r2SCAN+rVV10 gives Mg3SiPN5 in #14 a unit cell volume (40 atoms) of 427.6 Å³. r²SCAN gives LiHSe in Pmc21 a unit cell volume of 220.1 Å³ and a number of atoms in the cell of 12. PET-OMat-S (machine-learned potential) gives In4N2PSb in #8 a unit cell volume of 365.7 Å³ and a number of atoms in the cell of 16. GGA-PBE gives Pb2K in #140 a unit cell volume of 507.2 Å³, a number of atoms in the cell of 12 and a volume per atom of 42.27 Å³. LDA predicts that BiNiLa in #216 has a unit cell volume of 284.9 Å³ and a number of formula units Z of 4. r2SCAN+rVV10 predicts that HgAg2O2 in #14 has a unit cell volume (Z = 2) of 165.2 Å³. r²SCAN predicts that YSeF in #129 has a unit cell volume (Z = 2) of 127.2 Å³. PET-MAD-S 1.6 (machine-learned potential) gives InNb4Te4Se4 in #216 a unit cell volume of 1414 Å³ and a number of formula units Z of 4. r²SCAN predicts that ScLiTe2 in #164 has a unit cell volume of 412.0 Å³, a number of atoms in the cell of 16 and a volume per atom of 25.75 Å³. MACE-MPA-0+D3(BJ) (machine-learned potential) gives ordered KHgP0.5Sb0.5 in #187 a unit cell volume (6 atoms) of 180.5 Å³. GGA-PBEsol predicts that Pb3Sn2STe4 in #12 has a unit cell volume (20 atoms) of 616.3 Å³ and a volume per atom of 30.82 Å³. SevenNet-0 (machine-learned potential) gives Nb2CrCN2 in #44 a unit cell volume of 126.6 Å³, a number of atoms in the cell of 12 and a volume per atom of 10.55 Å³. PET-OMat-S (machine-learned potential) gives rocksalt PbSe in #225 a unit cell volume of 240.3 Å³ and a number of formula units Z of 4. r²SCAN predicts that ZnHgSe2 in Cmmm has a unit cell volume of 437.4 Å³ and a number of formula units Z of 4. rVV10 predicts that C18H12N2O2 in #2 has a unit cell volume (Z = 1) of 320.1 Å³. r2SCAN+rVV10 gives Si2S5 in P1 a unit cell volume of 1365 Å³, a number of formula units Z of 8 and a volume per atom of 24.37 Å³. GGA-PBEsol predicts that SnGeSc2Sb2S8 in C222 has a unit cell volume (28 atoms) of 617.9 Å³ and a volume per atom of 22.07 Å³. GGA-PBE predicts that InAgTe2 in #123 has a unit cell volume of 111.4 Å³ and a number of formula units Z of 1. r²SCAN predicts that Ta2ZrC2 in #71 has a unit cell volume (Z = 2) of 139.5 Å³. r²SCAN gives PtRb4As2 in #166 a unit cell volume (hexagonal axes, 21 atoms) of 842.9 Å³. r²SCAN gives AgRu in P-6m2 a unit cell volume of 30.66 Å³, a number of atoms in the cell of 2 and a volume per atom of 15.33 Å³. r2SCANh gives PdCuAsSe2 in #14 a unit cell volume (20 atoms) of 437.2 Å³. rev-vdW-DF2 gives 2H-WSe2 a unit cell volume of 123.8 Å³ and a number of atoms in the cell of 6. GGA-PBE gives L12 YPt3 in Pm-3m a unit cell volume (Z = 1) of 69.94 Å³ and a volume per atom of 17.49 Å³. MACE-MPA-0 (machine-learned potential) predicts that TaAlO4 in #88 has a unit cell volume of 238.7 Å³ and a number of atoms in the cell of 24. PET-OMat-S (machine-learned potential) predicts that CoMn3 in #221 has a unit cell volume (4 atoms) of 44.59 Å³ and a volume per atom of 11.15 Å³. PET-OMAD-S (machine-learned potential) predicts that CuAsSe4 in #15 (remark: doubtful: it relaxed to a cell whose proportions differ from the given one's by over 8%) has a unit cell volume (24 atoms) of 565.9 Å³ and a volume per atom of 23.58 Å³. GGA-PBEsol gives TlCr2 in #139 a unit cell volume of 87.81 Å³ and a number of formula units Z of 2. GGA-PBEsol predicts that GaCr2C MAX phase in #194 has a unit cell volume of 85.99 Å³ and a number of atoms in the cell of 8. HISS gives Li3Cl2At in Imm2 a unit cell volume of 296.7 Å³ and a number of formula units Z of 2. r2SCAN+D3(BJ)-ATM+SOC predicts that Au5MgCa in #119 has a unit cell volume (14 atoms) of 265.8 Å³. r²SCAN gives CdLiPO4 in #33 a unit cell volume (28 atoms) of 324.2 Å³.